DFT results

amorphous SiN1.333, Ta replacing Si by HSE (remark: this method missed its lab check in oxides; a learned potential made the glass; only 3 of 6 sites gave a value) → standard deviation over sites of the vertical level above valence band (charge 0 to -1) 0.42 eV
Sr2AlGeP [P2_1/m], constrained to the Ca2AlGeP lattice by r²SCAN → mean distance to the nearest neighbour 2.618 Å, mean distance from the Sr site to its first shell of neighbours 3.101 Å